Compound; Space group; Method; Result
SrCa2SiCl2; Immm; r²SCAN+SOC; volume of the unit cell (12 atoms) 337.1 Å³
AlIn₂GaAs₂P₂; Cmm2; PET-OMat-S+D3(BJ) (machine-learned potential); "volume of the unit cell 385.4 Å³; number of formula units Z 2"
CaLuCuTe3; R3m; r2SCAN; "volume of the unit cell (hexagonal axes) 522.0 Å³; number of atoms in the cell 18"
GaHf₃N₂; P6₃/mmc; PBEsol; volume of the unit cell (Z = 2) 166.2 Å³